Task: estimate the DFT-r2SCAN result for strontium metaniobate (SrNb2O6) [C2/m] (at T = 600 K).
Answer: phonon thermal conductivity along the a axis 2.7 W m⁻¹ K⁻¹, κL along b 4.6 W m⁻¹ K⁻¹ and c-axis phonon thermal conductivity kph 2.1 W m⁻¹ K⁻¹

Task: estimate the DFT-r2SCAN result for Mn4P6ON12 [I-43m] (at T = 300 K).
Answer: lattice thermal conductivity κL 29 W m⁻¹ K⁻¹, lattice thermal conductivity κl in the absence of isotopic disorder 31 W m⁻¹ K⁻¹, lattice contribution to the thermal conductivity with 100 nm grains 8.9 W m⁻¹ K⁻¹, lattice heat diffusivity 14 mm²/s, CV/V 2.12 MJ/(m³ K) and heat-capacity-weighted anharmonic linewidth-to-frequency ratio in percent 0.88

Q: What does r2SCAN+rVV10 give for magnesium manganese telluride (Mg2MnTe3) [Cc] (at T = 300 K)?
A: The phonon thermal conductivity along the a axis is 9.8 W m⁻¹ K⁻¹, the κL along b is 9.3 W m⁻¹ K⁻¹ and the c-axis phonon thermal conductivity kph is 9.3 W m⁻¹ K⁻¹.

Q: What does DFT-r2SCAN give for scheelite SrWO4 [I41/a] (at 300 K)?
A: The lattice thermal conductivity κL is 3.1 W m⁻¹ K⁻¹, the lattice thermal conductivity κl in the absence of isotopic disorder is 3.1 W m⁻¹ K⁻¹, the lattice contribution to the thermal conductivity with 100 nm grains is 2.4 W m⁻¹ K⁻¹, the lattice heat diffusivity is 1.4 mm²/s, the CV/V is 2.16 MJ/(m³ K) and the heat-capacity-weighted anharmonic linewidth-to-frequency ratio in percent is 2.2.
Experiment gives SrWO4 (I41/a) a thermal conductivity of 3 W/(m K) (single crystal, 298 K).

Task: estimate the DFT-r2SCAN result for Cs3AlGe2O7 [C2/c] (at T = 300 K).
Answer: lattice thermal conductivity κL 1.0 W m⁻¹ K⁻¹, lattice thermal conductivity κl in the absence of isotopic disorder 1.0 W m⁻¹ K⁻¹, lattice contribution to the thermal conductivity with 100 nm grains 0.88 W m⁻¹ K⁻¹, lattice heat diffusivity 0.62 mm²/s, CV/V 1.63 MJ/(m³ K) and heat-capacity-weighted anharmonic linewidth-to-frequency ratio in percent 4.1

Task: estimate the r2SCAN+rVV10 result for Sr4OBr6 [P63mc] (at T = 600 K).
Answer: phonon thermal conductivity along the a axis 0.53 W m⁻¹ K⁻¹, κL along b 0.53 W m⁻¹ K⁻¹ and c-axis phonon thermal conductivity kph 0.52 W m⁻¹ K⁻¹

Q: What does r2SCAN+U give for zirconium tungsten oxide (ZrWO4) [I41/amd] (at T = 300 K)?
A: The phonon thermal conductivity along the a axis is 14 W m⁻¹ K⁻¹, the κL along b is 14 W m⁻¹ K⁻¹ and the c-axis phonon thermal conductivity kph is 15 W m⁻¹ K⁻¹.

Task: estimate the r2SCAN+U result for Sr2MnAlO5 [Ima2] (at 300 K).
Answer: phonon thermal conductivity along the a axis 2.0 W m⁻¹ K⁻¹, κL along b 3.2 W m⁻¹ K⁻¹ and c-axis phonon thermal conductivity kph 4.1 W m⁻¹ K⁻¹

Q: What does DFT-r2SCAN give for magnesium cadmium zinc oxide (Mg14CdZnO16) [Pmmm] (at T = 600 K)?
A: The lattice thermal conductivity κL is 8.0 W m⁻¹ K⁻¹, the lattice thermal conductivity κl in the absence of isotopic disorder is 8.1 W m⁻¹ K⁻¹, the lattice contribution to the thermal conductivity with 100 nm grains is 4.9 W m⁻¹ K⁻¹, the lattice heat diffusivity is 2.0 mm²/s, the CV/V is 4.00 MJ/(m³ K) and the heat-capacity-weighted anharmonic linewidth-to-frequency ratio in percent is 3.4.

Q: What does DFT-r2SCAN give for ε-VO(PO4) [Cc] (at 300 K)?
A: The lattice thermal conductivity κL is 5.4 W m⁻¹ K⁻¹, the lattice thermal conductivity κl in the absence of isotopic disorder is 5.4 W m⁻¹ K⁻¹, the lattice contribution to the thermal conductivity with 100 nm grains is 4.0 W m⁻¹ K⁻¹, the lattice heat diffusivity is 2.4 mm²/s, the CV/V is 2.28 MJ/(m³ K) and the heat-capacity-weighted anharmonic linewidth-to-frequency ratio in percent is 1.6.

Task: estimate the r2SCAN+U result for double perovskite La2NiTiO6 (at T = 300 K).
Answer: phonon thermal conductivity along the a axis 4.5 W m⁻¹ K⁻¹, κL along b 3.8 W m⁻¹ K⁻¹ and c-axis phonon thermal conductivity kph 4.4 W m⁻¹ K⁻¹

Task: estimate the r2SCAN+rVV10 result for potassium samarium sulfide (KSmS2) [R-3m] (at T = 300 K).
Answer: lattice thermal conductivity κL 4.7 W m⁻¹ K⁻¹, lattice thermal conductivity κl in the absence of isotopic disorder 4.8 W m⁻¹ K⁻¹, lattice contribution to the thermal conductivity with 100 nm grains 3.3 W m⁻¹ K⁻¹, lattice heat diffusivity 3.2 mm²/s, CV/V 1.46 MJ/(m³ K) and heat-capacity-weighted anharmonic linewidth-to-frequency ratio in percent 1.4